First-principles data

Pb3SnTi2O9 [P4mm]
functional: mBEEF
mean electron effective mass: 0.54 m_e